formula; symmetry; expt.; method; remark; result
potassium dysprosium oxide KDyO₂; R3̄m, rhombohedral; density 6.01 g/cm³ (α-NaFeO2 type, X-ray density); r2SCAN; -; "density 6.07 g/cm³; energy above competing phases -155 meV/atom"
intermetallic Ir₄CuZnGa₂; P4/mmm, tetragonal; -; r2SCAN; -; "density 15.92 g/cm³; mean distance to the nearest neighbour 2.596 Å; lattice constant a 4.247 Å; lattice constant c 5.998 Å; mean distance from the Ir site to its 8 nearest neighbours 2.600 Å"
Cs2Te; Fm-3m; Cs2Te (Pnma): density 4.3 g/cm³ (pycnometric); r²SCAN+rVV10; -; "density 3.76 g/cm³; energy above competing phases 20 meV/atom; cohesive energy 2.59 eV/atom"
mercury telluride HgTe; Pnma, orthorhombic; HgTe (F-43m): density 8.17 g/cm³; rev-vdW-DF2; -; "density 8.52 g/cm³; energy above competing phases 71 meV/atom"
bismuth molybdenum sulfide BiMoS₃; P1, triclinic; -; r²SCAN+rVV10; -; "density 5.99 g/cm³; energy above competing phases 80 meV/atom; cohesive energy 4.22 eV/atom; states at Fermi level 0.18 per eV per atom"
B2 MnZn; -; -; r2SCAN; -; "density 7.07 g/cm³; energy above competing phases -10 meV/atom; cohesive energy 2.46 eV/atom; states at Fermi level 0.37 per eV per atom"
In₂Ga₂BNP₄; Cm, monoclinic; -; HSE06; -; "density 4.728 g/cm³; mean distance to the nearest neighbour 2.110 Å; lattice constant a 12.12 Å; lattice constant b 3.705 Å; lattice constant c 9.266 Å; β of the conventional cell 119.1 °"
L21 Ni₂VGa; -; -; r2SCAN; -; "density 8.36 g/cm³; energy above competing phases 15 meV/atom; cohesive energy 4.51 eV/atom; states at Fermi level 0.71 per eV per atom"
hafnium aluminum silicide HfAl₃Si; Immm, orthorhombic; -; r2SCAN; -; "density 5.68 g/cm³; energy above competing phases 70 meV/atom; cohesive energy 4.64 eV/atom; states at Fermi level 0.34 per eV per atom"
amorphous Ge41Te33S26; -; -; r²SCAN+rVV10; a learned potential made the glass; "density 4.516 g/cm³; Young's modulus 24.533 GPa; mean coordination 2.790; mean bond length 2.494 Å; formation energy -0.068 eV/atom"
intermetallic V₆GaFe; Pm3̄, cubic; -; r2SCAN; -; "density 6.977 g/cm³; mean distance to the nearest neighbour 2.357 Å; lattice constant a 4.682 Å; mean distance from the Fe site to its 12 nearest neighbours 2.602 Å"
HfGeSi; Cmcm, orthorhombic; -; PBEsol; -; "density 9.28 g/cm³; energy above competing phases 10 meV/atom; states at Fermi level 0.23 per eV per atom"
scandium bromide ScBr₃; R3̄c, rhombohedral; ScBr3 (R-3): density 3.914 g/cm³, cohesive energy 3.68 eV per atom (heats of formation); r2SCAN; -; "density 4.05 g/cm³; energy above competing phases 84 meV/atom; cohesive energy 3.89 eV/atom"
intermetallic V₃IrPt₂; C2/m, monoclinic; -; r2SCAN; -; "density 14.68 g/cm³; mean distance to the nearest neighbour 2.671 Å; lattice constant a 8.505 Å; lattice constant b 3.825 Å; lattice constant c 5.384 Å; β of the conventional cell 108.2 °"
LaRuSbO₆; P312, trigonal; -; r2SCAN; -; "density 6.09 g/cm³; cohesive energy 5.39 eV/atom"
InVO4; I41/amd; InVO4 (phase not stated): density 4.61 g/cm³ (crystalline phase); r2SCAN; -; "density 5.203 g/cm³; mean distance to the nearest neighbour 1.780 Å; lattice constant a 6.807 Å; lattice constant c 6.330 Å; mean distance from In to its 8 nearest neighbours 2.306 Å"